{"compound": "ScLuLa₂O₆", "space_group": "P6̄m2, #187", "method": "SOGGA", "volume of the conventional unit cell (10 atoms) [Å³]": 188.7}
{"compound": "IrPtBaGe₂", "space_group": "I4̄m2, #119", "method": "DFT-PBEsol", "unit-cell volume (Z = 2) [Å³]": 212.5}
{"compound": "C₁₄H₁₀O₄", "space_group": "P2/c, #13", "method": "r2SCAN+rVV10", "cell volume V [Å³]": 518.6, "number of atoms in the cell": 56, "volume per atom [Å³]": 9.260}
{"compound": "Li3MoO3H3", "space_group": "R3", "method": "DFT-HSE06", "cell volume (hexagonal axes, 30 atoms) [Å³]": 299.0}